Calculated properties

r2SCAN gives zinc interstitial migration in tetragonal strontium titanate (2+ charge state) an energy barrier for three-dimensional migration of 0.73 eV. HSE06 gives V_Ti-mediated Ta_Ti diffusion in rutile titanium dioxide (3- charge state) (remark: this method missed its lab check) a [0 0 1] migration barrier of 2.09 eV. r2SCAN gives N migration by the interstitial mechanism in Y3Al5O12 [Ia-3d] (garnet, charge +3) an energy barrier for three-dimensional migration of 1.04 eV. r2SCAN gives tantalum interstitial migration in rhombohedral yttrium oxyfluoride (2+ charge state, unpaired electrons: 1) (remark: In r2SCAN the search met a form with two or more host atoms on other elements' sites, 2.2 eV under the path's top) an E_mig within the (0 0 1) plane of 4.11 eV and an activation barrier for 3D migration (upper bound) of 4.68 eV. r2SCAN predicts that In migration by the vacancy mechanism in In2O3 (bixbyite, charge -3) (remark: not checked against measurements) has a migration barrier for the second-shortest hop (3.37 Å) of 2.11 eV. r2SCAN on a learned potential's paths gives nickel vacancy diffusion in As2LuNi4 [P42/mnm] (path: the easiest) an activation energy for migration of 1.04 eV. r2SCAN predicts that Mo migration by the interstitial mechanism in SiC [F-43m] (3C, charge 0) has an energy barrier for three-dimensional migration of 2.35 eV. r2SCAN on a learned potential's paths predicts that boron vacancy diffusion in cubic boron arsenide (ion charge: 3, path: the easiest) has an activation energy for migration of 3.46 eV. CCSD(T) embedded in RPA+ predicts that zinc interstitial migration in wurtzite aluminum nitride (neutral charge state) (remark: this method missed its lab check) has an E_mig (within the (0 0 1) plane) of 0.44 eV. r2SCAN predicts that fluorine vacancy diffusion in orthorhombic yttrium fluoride (1+ charge state) (remark: not checked against measurements) has an activation barrier for one jump of 2.58 Å (third-shortest jump length) of 0.29 eV. r2SCAN gives potassium interstitial migration in diamond-cubic germanium (1+ charge state) an energy barrier for three-dimensional migration of 1.36 eV. HSE06 gives calcium vacancy diffusion in rock-salt calcium oxide (2- charge state) (remark: not checked against measurements) an energy barrier of the shortest elementary jump (3.39 Å) of 1.99 eV. r2SCAN predicts that indium interstitial migration in β-gallium oxide (3+ charge state) (remark: In r2SCAN a form with the displaced host atom further from the guest, or the host further rearranged, lies up to 0.2 eV below the lowest compact form) has a [0 1 0] migration barrier of 0.99 eV, a two-dimensional migration barrier ΔEm in the (1 0 0) plane (upper limit) of 1.23 eV and an activation barrier for 3D migration (upper bound) of 1.61 eV. RPA+ on HSE06's orbitals gives Pd migration by the interstitial mechanism in AlAs (zinc-blende, charge 0) (remark: The lowest form's or the saddle's largest moves, in the smaller cell and then in HSE06, add up to over 0.8 Å, so HSE06's value is less sure) a migration barrier in all three dimensions of 0.13 eV. r2SCAN gives silver interstitial migration in β-silicon nitride (neutral charge state, unpaired electrons: 1) (remark: this method missed its lab check) a [0 0 1] migration barrier of 0.09 eV. RPA+ on r2SCAN's orbitals gives cesium vacancy diffusion in CsCl-type cesium chloride (1- charge state) (remark: not checked against measurements) an energy barrier of the shortest elementary jump (4.14 Å) of 0.39 eV.